LiSb2(PO4)3 (No. 14), neutral Sb-site vacancy by r²SCAN+rVV10 => change in net magnetic moment per vacancy 1 Bohr magnetons